[r2SCAN meta-GGA] Ti3SiCN [P-3m1]: E_hull = 51 meV per atom, cohesive energy (E_coh) = 6.41 eV per atom, density of states at the Fermi level = 0.26 per eV per atom, band-structure Sommerfeld coefficient γ_band = 3.72 mJ/(mol K²), ρ = 4.70 g/cc
[r2SCAN+rVV10] Ni5PtTe12 [C2/m, No. 12]: E_hull = 12 meV per atom, cohesive energy (E_coh) = 3.64 eV per atom, density of states at the Fermi level = 0.46 per eV per atom, band-structure Sommerfeld coefficient γ_band = 19.4 mJ/(mol K²), ρ = 7.84 g/cc, spin-orbit-corrected formation energy per atom = -0.261 eV per atom
[r2SCAN+rVV10] Ag2Te2Se [C2/m, No. 12]: E_hull = 70 meV per atom, cohesive energy (E_coh) = 2.81 eV per atom, density of states at the Fermi level = 0.48 per eV per atom, band-structure Sommerfeld coefficient γ_band = 5.70 mJ/(mol K²), ρ = 7.07 g/cc, spin-orbit-corrected formation energy per atom = -0.007 eV per atom
[PBEsol+DMFT] NiZn8 [I4/mmm, No. 139]: Sommerfeld coefficient γ = 6.219 mJ/(mol K²)
[r2SCAN, quasi-harmonic to first order, at constant pressure, with the electrons' part, if any] Sc2HgN [Cmcm, No. 63]: Cp(300 K) from r2SCAN = 89.6 J/(mol K)
[r2SCAN meta-GGA] CaAu8Zn4 [I4/mmm, No. 139]: E_hull = 0.0 meV per atom, cohesive energy (E_coh) = 3.08 eV per atom, density of states at the Fermi level = 0.27 per eV per atom, band-structure Sommerfeld coefficient γ_band = 8.3 mJ/(mol K²), ρ = 13.74 g/cc, spin-orbit-corrected formation energy per atom = -0.366 eV per atom
[r2SCAN meta-GGA] Ca2MnPd5Cu2 [P4/mbm, No. 127]: E_hull = 65 meV per atom, cohesive energy (E_coh) = 4.04 eV per atom, density of states at the Fermi level = 0.27 per eV per atom, band-structure Sommerfeld coefficient γ_band = 6.3 mJ/(mol K²), ρ = 7.82 g/cc
[r2SCAN meta-GGA] V3Cr3B8 [Pmm2, No. 25]: E_hull = 4 meV per atom, cohesive energy (E_coh) = 5.94 eV per atom, density of states at the Fermi level = 0.37 per eV per atom, band-structure Sommerfeld coefficient γ_band = 12.3 mJ/(mol K²), ρ = 5.73 g/cc
[r2SCAN meta-GGA] Ce4Pd10In21 [C2/m, No. 12]: E_hull = 0.0 meV per atom, cohesive energy (E_coh) = 3.69 eV per atom, density of states at the Fermi level = 0.34 per eV per atom, band-structure Sommerfeld coefficient γ_band = 28.4 mJ/(mol K²), ρ = 8.89 g/cc
[r2SCAN meta-GGA] La2RhAgZn [P21/m]: E_hull = 34 meV per atom, cohesive energy (E_coh) = 4.04 eV per atom, density of states at the Fermi level = 0.58 per eV per atom, band-structure Sommerfeld coefficient γ_band = 6.80 mJ/(mol K²), ρ = 7.50 g/cc
[r2SCAN meta-GGA] Ti2MoIr [P4/mmm, No. 123]: E_hull = 15 meV per atom, cohesive energy (E_coh) = 6.20 eV per atom, density of states at the Fermi level = 0.63 per eV per atom, band-structure Sommerfeld coefficient γ_band = 5.96 mJ/(mol K²), ρ = 10.57 g/cc, spin-orbit-corrected formation energy per atom = -0.666 eV per atom
[PBEsol+DMFT] tetragonal SrNbO3: Sommerfeld coefficient γ = 4.450 mJ/(mol K²)
[r2SCAN+rVV10] BaSr2Bi2 [P-3m1]: phonon contribution to the entropy (T = 50 K) = 59.5 J/(mol K), phonon contribution to the entropy (T = 100 K) = 127.5 J/(mol K), phonon contribution to the entropy (T = 200 K) = 208.5 J/(mol K), phonon contribution to the entropy (T = 298 K) = 257.0 J/(mol K), phonon contribution to the entropy (T = 600 K) = 343.5 J/(mol K), phonon contribution to the entropy (T = 1000 K) = 407.0 J/(mol K)
[PBEsol+DMFT] Ti8Co7Ir [I4/mmm, No. 139]: Sommerfeld coefficient γ = 96.26 mJ/(mol K²)
[r2SCAN meta-GGA] AuAl2 with Cu on 1 of 7 Au sites and Pb on 7 of 14 Al sites (remark: it fails the test of stability): relative formation volume = 9.28 %, enthalpy of formation = -0.148 eV/atom, formation energy relative to competing phases = 0.12 eV/atom
[r2SCAN meta-GGA] Y2Zn15Ga2 [R-3m]: E_hull = 11 meV per atom, cohesive energy (E_coh) = 2.17 eV per atom, density of states at the Fermi level = 0.21 per eV per atom, band-structure Sommerfeld coefficient γ_band = 9.5 mJ/(mol K²), ρ = 7.24 g/cc
[r2SCAN meta-GGA] Ca2Pt3AgAl4 [P-4m2, No. 115]: E_hull = 35 meV per atom, cohesive energy (E_coh) = 4.75 eV per atom, density of states at the Fermi level = 0.52 per eV per atom, band-structure Sommerfeld coefficient γ_band = 12.2 mJ/(mol K²), ρ = 7.67 g/cc, spin-orbit-corrected formation energy per atom = -0.893 eV per atom
[r2SCAN meta-GGA] Y3Cu2Ga [P4/mmm]: E_hull = 51 meV per atom, cohesive energy (E_coh) = 4.20 eV per atom, density of states at the Fermi level = 0.63 per eV per atom, band-structure Sommerfeld coefficient γ_band = 8.94 mJ/(mol K²), ρ = 5.98 g/cc
[r2SCAN meta-GGA] Ba2Au4ZnIn3 [P-4m2, No. 115]: E_hull = 32 meV per atom, cohesive energy (E_coh) = 3.25 eV per atom, density of states at the Fermi level = 0.62 per eV per atom, band-structure Sommerfeld coefficient γ_band = 14.6 mJ/(mol K²), ρ = 9.54 g/cc, spin-orbit-corrected formation energy per atom = -0.610 eV per atom
[r2SCAN meta-GGA] Y2Mn3RuGe4 [P-4m2, No. 115]: E_hull = 0.0 meV per atom, cohesive energy (E_coh) = 4.61 eV per atom, density of states at the Fermi level = 0.31 per eV per atom, band-structure Sommerfeld coefficient γ_band = 7.2 mJ/(mol K²), ρ = 6.88 g/cc
[r2SCAN+U] BiCr2IrO8 [Cmmm]: E_hull = 60 meV per atom, density of states at the Fermi level = 0.11 per eV per atom, band-structure Sommerfeld coefficient γ_band = 3.2 mJ/(mol K²), ρ = 7.96 g/cc, spin-orbit-corrected formation energy per atom = -1.553 eV per atom
[r2SCAN meta-GGA] Pr5Zr3Ni16As12 [P-62m, No. 189]: E_hull = 0.0 meV per atom, density of states at the Fermi level = 0.50 per eV per atom, band-structure Sommerfeld coefficient γ_band = 42.5 mJ/(mol K²), ρ = 8.24 g/cc
[r2SCAN+rVV10] Hg2TeSe [R3m, No. 160]: E_hull = 28 meV per atom, cohesive energy (E_coh) = 1.85 eV per atom, density of states at the Fermi level = 0.019 per eV per atom, band-structure Sommerfeld coefficient γ_band = 0.16 mJ/(mol K²), ρ = 7.92 g/cc, spin-orbit-corrected formation energy per atom = -0.195 eV per atom
[r2SCAN meta-GGA] TiNi14Zn [P4/mmm, No. 123]: E_hull = 38 meV per atom, cohesive energy (E_coh) = 4.57 eV per atom, density of states at the Fermi level = 1.07 per eV per atom, band-structure Sommerfeld coefficient γ_band = 40.3 mJ/(mol K²), ρ = 8.91 g/cc